Calculations on RbHgCrF6 in P312 with r2SCAN+U yield a heat of formation of -2.59 eV atom⁻¹.